First-principles data

Within OFR2, fct PtCo is found to have a net magnetic moment of 2.24 μB/formula unit.

Ir2Sr3O8 (P21/m, no. 11) was studied in DFT (r2SCAN), where its net magnetic moment equals 0.00 μB/formula unit.

Within r²SCANh, Lu4Sr3O9 (C2/m, no. 12) is found to have a net magnetic moment of 0.00 μB/formula unit.

YNHCl (R-3m, no. 166) was studied in r²SCAN+D4, where its net magnetic moment equals 0.00 μB/formula unit.

stannite SnBeCu2S4 was studied in r²SCAN+rVV10, where its net magnetic moment equals 0.00 μB/formula unit.

Within DFT-PBE, TaRuO4 (Cmmm, no. 65) is found to have a net magnetic moment of 0.96 μB/formula unit.

Os7Ti5Sb3 (R3m, no. 160) was studied in DFT (r2SCAN), where its net magnetic moment equals 0.00 μB/formula unit.

Sc6RuP2 (P-62m) was studied in DFT (r2SCAN), where its net magnetic moment equals 2.80 μB/formula unit.

Within r²SCAN-L, VPt2S6 (C2/m, no. 12) (remark: another spin order may be lower) is found to have a net magnetic moment of 1.00 μB/formula unit.

Within DFT (r2SCAN), CsAlS2O8 (P-3m1, no. 164) is found to have a net magnetic moment of 0.00 μB/formula unit.

Within r²SCAN+U, VRuMnO6 (P312, no. 149) is found to have a net magnetic moment of 2.00 μB/formula unit.

Mg2CaN2 (P-3m1, no. 164) was studied in DFT (r2SCAN), where its net magnetic moment equals 0.00 μB/formula unit.